Simulation summary

PBEsol+DMFT at 600 K, paramagnetic gives RuNa2O3 in No. 12 an instantaneous local moment (DFT+DMFT) of 2.05 μB, a long-time local moment from DMFT of 1.69 μB and a paramagnetic DMFT band gap of 0.0 eV.